Computed values

substitutional Se on the As site at the Pd(001)/GaAs(001) interface, 0.78×10¹⁴ per cm²
functional: r2SCAN
remark: an idealized interface; this method failed its lab check on Si and Ge
shift of the electron barrier (doped less clean): -0.08 eV

monoclinic Cd$_{2}$Ge$_{2}$Sb$_{3}$N in #5, (100)-oriented surface
functional: PBEsol
surface energy: 0.47 J/m²

SiSe$_{0.222}$S$_{1.778}$ in #72, random solid solution
functional: HSE06
gaps to the conduction edge at other points (zone-boundary point k = (0, 1, 0)): 3.64 eV

tetragonal MoMnCo$_{2}$ in #123
functional: r2SCAN with spin–orbit coupling
orbital moments (spins along c, Co): 0.050 μB
orbital moments (spins along a, Mo): -0.019 μB
orbital moments (spins along a, Co): 0.050 μB

MgB7 in Imma
functional: r2SCAN
electronic permittivity: 8.62
refractive index: 2.94
birefringence: 0.050
reflectance below the gap: 0.242
electronic polarisability: 10.8 Å³ per formula unit
highest polar longitudinal frequency: 1010 cm-1

monoclinic ZrTa$_{2}$S$_{6}$ in #12
functional: r2SCAN+rVV10
volume: 20.4 Å³ per atom

SrSbF5 in Pbcm
functional: r2SCAN+rVV10
shear modulus: 22 GPa
Young's modulus: 58 GPa

orthorhombic MgZnS$_{2}$ in #33, (320)-oriented surface
functional: r2SCAN
surface energy: 0.56 J/m²

rhombohedral NaBrF$_{2}$ in #166, at 15 GPa
functional: PBEsol
calculated smallest direct gap: 0.483 eV

Ti2CoAl3 in P63/mmc
functional: r2SCAN
electrons per atom (filled shells, Ti 3d): 2.9
band centre from the Fermi level (filled shells, Ti 3d): -1.40 eV
electrons per atom (filled shells, Co 3d): 8.0
band centre from the Fermi level (filled shells, Co 3d): -1.68 eV
electrons per atom (filled shells, Al 3p): 2.5
band centre from the Fermi level (filled shells, Al 3p): -3.38 eV

monoclinic TlPuO(AsO$_{4}$) in #15
functional: r2SCAN+U
electrons per atom (filled shells, Tl 6s): 1.8
band centre from the valence band top (filled shells, Tl 6s): -2.87 eV
electrons per atom (filled shells, Tl 6p): 0.5
band centre from the valence band top (filled shells, Tl 6p): -3.13 eV
electrons per atom (filled shells, Pu 6d): 1.4
band centre from the valence band top (filled shells, Pu 6d): -4.06 eV

monoclinic GeAsP in #4
functional: r2SCAN+rVV10
isochoric specific heat at 298 K: 0.377 J/(g K)

hexagonal BaZnOTe in #186, holes
functional: HSE06 with spin–orbit coupling
highest power factor over relaxation time (300 K): 5.7 ×10¹⁰ W/(m K² s)
highest power factor over relaxation time (600 K): 12 ×10¹⁰ W/(m K² s)
highest power factor over relaxation time (900 K): 18 ×10¹⁰ W/(m K² s)

rhombohedral YScTeSe in #160
functional: r2SCAN
states at the Fermi level: 0.13 per eV per atom

Sc3Ir2In in P4/mmm
functional: r2SCAN
width of hyperbolic range: 0.00 eV
mean interband ε2 from 800 to 2500 nm: 34

cubic TiAsH in #216
functional: HSE06
lowest optical phonon at the zone centre (negative if imaginary): -522.6 cm⁻¹